r2SCAN+rVV10 gives triclinic C10H10O2 (P-1) a mean Bader charge (C) of 0.13 e, a mean Bader charge (H) of 0.12 e and a mean Bader charge (O) of -1.23 e.